First-principles data

At the r2SCAN+rVV10 level, CdZn3Se4 (Amm2) shows a density of states effective mass for electrons of 0.12 mₑ, an effective density of states for electrons at T = 300 K of 1e+18 cm⁻³, an energy separation to the next conduction band of 1.30 eV, an effective hole mass of 0.61 mₑ, a hole density-of-states effective mass of 0.91 mₑ and an effective density of states at the valence band edge at 300 K of 2.2e+19 cm⁻³.